DFT results

Within G0W0@r2SCAN, Ca3Mg6Sn2Si3 (space group No. 176) (start: r²SCAN) is found to have a min. Eg^dir (G0W0, r2SCAN start) of 0.54 eV and a difference between the direct and fundamental band gaps (G0W0 from r2SCAN) of 0.00 eV.